BAlN<sub>2</sub> in P-6m2
functional: GGA-PBE
unit-cell volume (Z = 1): 40.89 Å³

Y-Cu-Ga compound YCu<sub>4</sub>Ga<sub>2</sub> in I4/mmm
functional: r²SCAN
unit-cell volume (Z = 2): 205.1 Å³
volume per atom: 14.65 Å³